Simulation summary

With r²SCAN+rVV10, we obtain for Ba2Ag2Br (R-3m) a worst-axis ρ_0λ of 40.4 ×10⁻¹⁶ Ω m².
With r²SCAN, we obtain for Pd3AgAu4 (I4/mmm) a worst-axis ρ_0λ of 19.0 ×10⁻¹⁶ Ω m².